| Compound | Symmetry | Functional | Result |
|---|---|---|---|
| BiCoO$_5$P | No. 14 | r2SCAN+U | Bi phonon band center 107 cm^-1; Co phonon band center 201 cm^-1; P phonon band center 630 cm^-1; O phonon band center 474 cm^-1 |
| chalcopyrite CdGeP$_2$ | No. 122 | DFT (r2SCAN) | Cd phonon band center 100 cm^-1; Ge phonon band center 192 cm^-1; P phonon band center 297 cm^-1 |
| Pd2ZrO6 | P-31m | DFT (r2SCAN) | Pd phonon band center 274 cm^-1; Zr phonon band center 192 cm^-1; O phonon band center 465 cm^-1 |
| La$_3$S$_6$Y | No. 148 | r2SCAN+rVV10 | La phonon band center 111 cm^-1; Y phonon band center 150 cm^-1; S phonon band center 213 cm^-1 |
| Cu$_2$KNbS$_4$ | No. 40 | DFT (r2SCAN) | K phonon band center 65 cm^-1; Cu phonon band center 135 cm^-1; Nb phonon band center 232 cm^-1; S phonon band center 251 cm^-1 |
| Ti3P-type Nb$_3$Si | - | DFT (r2SCAN) | Nb phonon band center 175 cm^-1; Si phonon band center 351 cm^-1 |
| Sm2SiO4Te | Pbcm | DFT (r2SCAN) | Sm phonon band center 123 cm^-1; Si phonon band center 576 cm^-1; O phonon band center 470 cm^-1; Te phonon band center 110 cm^-1 |
| Ba3MnNb2O9 | P-3m1 | r2SCAN+U | Ba phonon band center 101 cm^-1; Mn phonon band center 193 cm^-1; Nb phonon band center 251 cm^-1; O phonon band center 375 cm^-1 |
| Heusler YAu2In | Fm-3m | DFT (r2SCAN) | Y phonon band center 139 cm^-1; Au phonon band center 57 cm^-1; In phonon band center 97 cm^-1 |
| B$_4$EuO$_7$ | No. 31 | DFT (r2SCAN) | Eu phonon band center 100 cm^-1; B phonon band center 843 cm^-1; O phonon band center 601 cm^-1 |
| Br$_2$Cu$_3$O$_6$Te$_2$ | No. 12 | r2SCAN+rVV10 | Cu phonon band center 197 cm^-1; Te phonon band center 176 cm^-1; Br phonon band center 87 cm^-1; O phonon band center 448 cm^-1 |
| Al$_5$Ba$_5$Pb | No. 187 | DFT (r2SCAN) | Ba phonon band center 70 cm^-1; Al phonon band center 203 cm^-1; Pb phonon band center 53 cm^-1 |
| LiPrSn | P63mc | DFT (r2SCAN) | Li phonon band center 316 cm^-1; Pr phonon band center 91 cm^-1; Sn phonon band center 100 cm^-1 |
| H$_6$Na$_3$Rh | No. 62 | DFT (r2SCAN) | Na phonon band center 158 cm^-1; Rh phonon band center 158 cm^-1; H phonon band center 1054 cm^-1 |
| InIrO4 | P21/c | DFT (r2SCAN) | average phonon frequency 377 cm^-1; Debye temp. (from avg. phonon frequency) 723 K; width of the widest forbidden frequency range between phonon bands 45 cm^-1; zero-point energy correction 70.1 meV per atom; constant-volume specific heat capacity at 298 K 0.300 kJ/(kg K) |
| D022 Al$_3$V | - | DFT (r2SCAN) | average phonon frequency 285 cm^-1; Debye temp. (from avg. phonon frequency) 547 K; width of the widest forbidden frequency range between phonon bands 0 cm^-1; zero-point energy correction 53.0 meV per atom; constant-volume specific heat capacity at 298 K 0.643 kJ/(kg K) |
| Ga$_2$S$_3$ | No. 36 | r2SCAN+rVV10 | Ga phonon band center 164 cm^-1; S phonon band center 261 cm^-1 |
| O$_3$RhY | No. 62 | DFT (r2SCAN) | Y phonon band center 180 cm^-1; Rh phonon band center 244 cm^-1; O phonon band center 445 cm^-1 |
| Ca$_5$N$_6$Si$_2$ | No. 12 | DFT (r2SCAN) | Ca phonon band center 214 cm^-1; Si phonon band center 503 cm^-1; N phonon band center 497 cm^-1 |
| Si$_6$Sr | No. 63 | DFT (r2SCAN) | Sr phonon band center 100 cm^-1; Si phonon band center 279 cm^-1 |
| BaCu$_4$FeLa$_4$O$_{13}$ | No. 83 | r2SCAN+U | Ba phonon band center 90 cm^-1; La phonon band center 121 cm^-1; Cu phonon band center 233 cm^-1; Fe phonon band center 270 cm^-1; O phonon band center 353 cm^-1 |
| Cr2NiB2 | Immm | DFT (r2SCAN) | average phonon frequency 383 cm^-1; Debye temp. (from avg. phonon frequency) 735 K; width of the widest forbidden frequency range between phonon bands 123 cm^-1; zero-point energy correction 71.2 meV per atom; constant-volume specific heat capacity at 298 K 0.505 kJ/(kg K) |
| ClF$_3$Sn$_2$ | No. 198 | DFT (r2SCAN) | Sn phonon band center 109 cm^-1; Cl phonon band center 107 cm^-1; F phonon band center 259 cm^-1 |
| SnS | P212121 | r2SCAN+rVV10 | Sn phonon band center 93 cm^-1; S phonon band center 209 cm^-1 |